First-principles data

DFT-r2SCAN run on film of Be on amorphous ZrO2 (remark: a learned potential made the glass; this method failed a lab check: effective work function on HfO₂) finished: effective workfunction Φ_eff = 3.706 eV